Computed values

[r²SCAN] Gd4Cu2O (I4/mmm), (103) surface: work function φ = 2.7 eV
[r²SCAN] LuNi4Au (110) (F-43m, cubic), top layer half a plane of Ni, then LuNi2Au: work function φ = 4.0 eV
[r²SCAN] BiCuOTe (P4/nmm), (201) surface: work function φ = 3.5 eV
[r²SCAN] ZrAu2 (100) (I4/mmm, tetragonal), film thickness 5.3 Å: work function φ = 4.2 eV
[EV93] Au4Cu (001) (I4/mmm, tetragonal), film thickness 9.7 Å: work function φ = 4.4 eV
[r²SCAN] V4W3 (107) (I4/mmm, tetragonal): work function φ = 4.9 eV
[r²SCAN] YTiRuSi2 (112) (I-4m2, tetragonal), top layer Si, then YTiRu: work function φ = 4.2 eV
[PBEsol] PbSe2 (301) (I4/mcm, tetragonal): work function φ = 4.9 eV
[r²SCAN] BaPd3Au2 (110) (Cmmm, orthorhombic): work function φ = 3.1 eV
[r²SCAN] Heusler Ni2MnSn (111) (Fm-3m, cubic), top layer half a plane of Mn, then Ni: work function φ = 3.8 eV
[PBEsol] VNi2Al (110) (P4/mmm, tetragonal), film thickness 9.3 Å: work function φ = 4.6 eV
[r²SCAN] TaAlSi (100) (Fdd2, orthorhombic): work function φ = 3.9 eV
[r²SCAN] Y8CuAl3 (10-11) (P6_3mc, hexagonal), top layer Y, then 2 Al: work function φ = 3.4 eV
[r²SCAN] LaMgNiSn2 (P4/nmm), (001) surface, ending in 2 Mg over Sn: work function φ = 3.8 eV
[r²SCAN] Heusler Cu2ZrAl (100), top layer ZrAl, then 2 Cu: work function φ = 3.9 eV
[r²SCAN] Co2FeSi (Fm-3m), (331) surface: work function φ = 4.4 eV